Calculated properties

Q: What does r2SCAN give for pyrite-type SiN$_2$?
A: The in-plane strain for the best match to the GaN(0001) substrate without symmetry breaking is 1.4 %, the minimum matching area on GaN(0001) within 2% lattice mismatch is 35 Å², the misfit strain for the best simple symmetry-preserving match to GaN(0001) is 1.4 % and the in-plane strain for the best simple epitaxial match to (0001)-oriented GaN is 1.4 %.